* BaNiSb (space group P213): MACE-MPA-0 (machine-learned potential) cell volume (Z = 4) 335.3 Å³, volume per atom 27.95 Å³
* MoAl5 (space group P6322): r2SCAN meta-GGA volume of the conventional unit cell 181.6 Å³, number of atoms in the cell 12
* GaSeF (space group Pnnm, no. 58): r2SCAN+D3(BJ) volume of the conventional unit cell (12 atoms) 229.7 Å³, volume per atom 19.14 Å³
* CuIrBa2 (space group R3m, no. 160): optPBE-vdW cell volume (hexagonal axes, Z = 3) 422.9 Å³, volume per atom 35.24 Å³
* Mg14MnVO16 (space group Pmmm): r2SCAN+U cell volume (32 atoms) 303.4 Å³
* KBr (space group R3m, no. 160): DFT (PBEsol) unit cell volume (hexagonal axes) 423.1 Å³, number of atoms in the cell 12
* Fe3C2 (space group Pnma, no. 62): DFT (PBE) unit cell volume (20 atoms) 167.7 Å³
* MoWSe4 (space group P-6m2, no. 187): GFN1-xTB (tight binding) conventional cell volume 116.1 Å³, number of formula units Z 1
* MnHgSeTe (space group P3m1, no. 156): r2SCAN meta-GGA volume of the unit cell (8 atoms) 246.0 Å³, volume per atom 30.75 Å³
* ordered ZnS0.5Se0.5 (space group R3m, no. 160): DFT (PBEsol) unit cell volume (hexagonal axes) 249.5 Å³, number of atoms in the cell 12
* NaFr5I6 (space group C2/m, no. 12): r2SCAN+rVV10 unit cell volume 1307 Å³, number of atoms in the cell 24, volume per atom 54.44 Å³
* Na2GeO3 (space group Cmc21): DFT (PBEsol) volume of the conventional unit cell (Z = 4) 333.9 Å³
* Sn2PtMg (space group Cmcm, no. 63): r2SCAN meta-GGA cell volume V 342.7 Å³, number of formula units Z 4
* TaTiSr2O6 (space group P4/mmm, no. 123): DFT (PBEsol) conventional cell volume (10 atoms) 124.9 Å³, volume per atom 12.49 Å³
* pyrite-type NiAs2 (space group Pa-3, no. 205): r2SCAN meta-GGA volume of the conventional unit cell (12 atoms) 190.0 Å³
* Al2NiEr3Si3 (space group Amm2, no. 38): r2SCAN meta-GGA volume of the conventional unit cell 321.7 Å³, number of formula units Z 2
* NbCaN2 (space group R-3m, no. 166): r2SCAN meta-GGA unit cell volume (hexagonal axes, 12 atoms) 145.1 Å³
* InMnTl4F9 (space group Pmc2_1, no. 26): PBE+U unit cell volume (30 atoms) 556.2 Å³
* ErNaCs2F6 (space group Fm-3m, no. 225): r2SCAN meta-GGA cell volume (40 atoms) 725.2 Å³, volume per atom 18.13 Å³
* NiPtSi (space group P3m1, no. 156): HSEsol volume of the conventional unit cell 77.77 Å³, number of atoms in the cell 6, volume per atom 12.96 Å³
* ZnCdO2 (space group P3m1, no. 156): DFT (PBEsol) conventional cell volume 55.75 Å³, number of formula units Z 1
* CsVN2 (space group Fd-3m): B3LYP volume of the unit cell (Z = 8) 587.1 Å³
* Nb2ScYO8 (space group P2, no. 3): r2SCAN+D3(BJ)-ATM cell volume (12 atoms) 141.9 Å³
* Ti4Zn3SnO12 (space group Im-3, no. 204): MACE-MPA-0 (machine-learned potential) unit cell volume (Z = 2) 431.1 Å³
* monteponite (CdO): PBE+D3(BJ) volume of the conventional unit cell (Z = 4) 105.2 Å³
* chalcopyrite GaAgTe2: MACE-MPA-0+D3(BJ) (machine-learned potential) cell volume V 483.6 Å³, number of formula units Z 4, volume per atom 30.23 Å³
* CsKNiF6 (space group F-43m): MACE-MPA-0 (machine-learned potential) volume of the unit cell (Z = 4) 677.7 Å³
* Ge4SeTe3 (space group Pm): PET-MAD-S 1.6 (machine-learned potential) unit cell volume 216.3 Å³, number of formula units Z 1
* Cd2SiGeO6 (space group R3): DFT-LDA cell volume V (hexagonal axes) 318.4 Å³, number of atoms in the cell 30
* Li4Au2GePb (space group R3m, no. 160): PET-OMAD-S (machine-learned potential) cell volume (hexagonal axes) 389.8 Å³, number of atoms in the cell 24
* clausthalite (PbSe): DFT-LDA conventional cell volume (Z = 4) 225.8 Å³
* IrNbHf2O8 (space group Cmm2, no. 35): r2SCAN meta-GGA volume of the unit cell (24 atoms) 287.3 Å³